First-principles data

Q: What does DFT (r2SCAN) give for Na2Ag3Zn (R-3m)?
A: The cell volume V (hexagonal axes, Z = 3) is 358.0 Å³.

Q: What does DFT (PBE) give for WRu2In (Fm-3m)?
A: The cell volume (Z = 4) is 252.7 Å³.